Calculated properties

* ordered Ta$_{0.75}$Nb$_{0.25}$S$_{2}$ in R$\bar{3}$m: r2SCAN+rVV10 free-carrier plasma frequency 4.13 eV, v$_{F}$,rms 5.13 ×10⁵ m/s, product of electrical resistivity ρ and carrier mean free path λ 15.9 ×10⁻¹⁶ Ω m², ω$_{p}$,min 1.29 eV, maximum plasma energy ħω_p 4.98 eV, ρλ along the most favorable axis 11.0 ×10⁻¹⁶ Ω m²
* Cu$_{3}$AgSe$_{3}$ in R$\bar{3}$: r2SCAN free-carrier plasma frequency 3.12 eV, v$_{F}$,rms 3.37 ×10⁵ m/s, product of electrical resistivity ρ and carrier mean free path λ 18.7 ×10⁻¹⁶ Ω m², ω$_{p}$,min 2.34 eV, maximum plasma energy ħω_p 3.45 eV, ρλ along the most favorable axis 16.2 ×10⁻¹⁶ Ω m²
* InMg$_{2}$Ca$_{8}$ in Imm2: r2SCAN free-carrier plasma frequency 2.32 eV, v$_{F}$,rms 2.86 ×10⁵ m/s, product of electrical resistivity ρ and carrier mean free path λ 28.1 ×10⁻¹⁶ Ω m², ω$_{p}$,min 2.11 eV, maximum plasma energy ħω_p 2.61 eV, ρλ along the most favorable axis 23.3 ×10⁻¹⁶ Ω m²
* GaNi$_{9}$B$_{8}$ in Cmcm: r2SCAN free-carrier plasma frequency 1.94 eV, v$_{F}$,rms 1.59 ×10⁵ m/s, product of electrical resistivity ρ and carrier mean free path λ 22.6 ×10⁻¹⁶ Ω m², ω$_{p}$,min 1.83 eV, maximum plasma energy ħω_p 2.01 eV, ρλ along the most favorable axis 21.5 ×10⁻¹⁶ Ω m²
* RhRu$_{2}$LaB$_{2}$ in Cmmm: r2SCAN free-carrier plasma frequency 4.28 eV, v$_{F}$,rms 4.46 ×10⁵ m/s, product of electrical resistivity ρ and carrier mean free path λ 13.1 ×10⁻¹⁶ Ω m², ω$_{p}$,min 3.63 eV, maximum plasma energy ħω_p 5.24 eV, ρλ along the most favorable axis 9.15 ×10⁻¹⁶ Ω m²
* LaPt4In6 in I-42m: r2SCAN free-carrier plasma frequency 2.77 eV, v$_{F}$,rms 6.20 ×10⁵ m/s, product of electrical resistivity ρ and carrier mean free path λ 40.2 ×10⁻¹⁶ Ω m², ω$_{p}$,min 2.21 eV, maximum plasma energy ħω_p 3.01 eV, ρλ along the most favorable axis 34.7 ×10⁻¹⁶ Ω m²
* Pt$_{4}$HfCa$_{2}$Ge$_{3}$ in P$\bar{4}$m2: r2SCAN free-carrier plasma frequency 3.18 eV, v$_{F}$,rms 3.71 ×10⁵ m/s, product of electrical resistivity ρ and carrier mean free path λ 20.0 ×10⁻¹⁶ Ω m², ω$_{p}$,min 3.05 eV, maximum plasma energy ħω_p 3.25 eV, ρλ along the most favorable axis 18.7 ×10⁻¹⁶ Ω m²
* AlRu$_{4}$Ti$_{3}$ in Pmmm: r2SCAN free-carrier plasma frequency 4.23 eV, v$_{F}$,rms 5.85 ×10⁵ m/s, product of electrical resistivity ρ and carrier mean free path λ 16.9 ×10⁻¹⁶ Ω m², ω$_{p}$,min 3.38 eV, maximum plasma energy ħω_p 5.12 eV, ρλ along the most favorable axis 12.2 ×10⁻¹⁶ Ω m²
* Co$_{7}$Fe in P4/mmm: r2SCAN free-carrier plasma frequency 7.31 eV, v$_{F}$,rms 5.71 ×10⁵ m/s, product of electrical resistivity ρ and carrier mean free path λ 6.63 ×10⁻¹⁶ Ω m², transport spin polarization P$_{t}$ 49 %
* Zn$_{2}$PdNi in P4/mmm: r2SCAN free-carrier plasma frequency 6.71 eV, v$_{F}$,rms 8.69 ×10⁵ m/s, product of electrical resistivity ρ and carrier mean free path λ 10.2 ×10⁻¹⁶ Ω m², ω$_{p}$,min 5.93 eV, maximum plasma energy ħω_p 8.04 eV, ρλ along the most favorable axis 7.68 ×10⁻¹⁶ Ω m²
* Ba2NiCuN in P4/mmm: r2SCAN free-carrier plasma frequency 3.37 eV, v$_{F}$,rms 4.72 ×10⁵ m/s, product of electrical resistivity ρ and carrier mean free path λ 21.7 ×10⁻¹⁶ Ω m², ω$_{p}$,min 2.97 eV, maximum plasma energy ħω_p 4.04 eV, ρλ along the most favorable axis 14.1 ×10⁻¹⁶ Ω m²
* Ba$_{6}$SbTe$_{2}$I$_{3}$ in C2/m: r2SCAN+rVV10 free-carrier plasma frequency 3.04 eV, v$_{F}$,rms 6.48 ×10⁵ m/s, product of electrical resistivity ρ and carrier mean free path λ 35.3 ×10⁻¹⁶ Ω m², ω$_{p}$,min 2.94 eV, maximum plasma energy ħω_p 3.10 eV, ρλ along the most favorable axis 34.4 ×10⁻¹⁶ Ω m²